Q: What does r²SCAN+rVV10 give for Pb₅S₂I₆ [C2/m, monoclinic]?
A: The directionally averaged hole effective mass (harmonic mean) is 0.785 m_e.